Calculated properties

PBEsol, harmonic gives TlAgBe₂Te₄ [I-4, #82] a ratio of the lowest phonon gap's upper edge to its lower by PBEsol (1 if there is no gap) of 2.58, a zero-point energy by PBEsol of 33.4 meV per atom, a vibrational entropy at 298 K by PBEsol of 307.2 J/(mol K) and a harmonic heat capacity at 298 K by PBEsol of 181.6 J/(mol K).
Experiment gives ZnSiAs2 (I-42d) a standard entropy of 129 J/(mol K) (298 K, integrated from measured Cp, low-temperature calorimetry). PBEsol, harmonic gives chalcopyrite ZnSiAs₂ a ratio of the lowest phonon gap's upper edge to its lower by PBEsol (1 if there is no gap) of 1.48, a zero-point energy by PBEsol of 39.2 meV per atom, a vibrational entropy at 298 K by PBEsol of 121.2 J/(mol K) and a harmonic heat capacity at 298 K by PBEsol of 90.0 J/(mol K).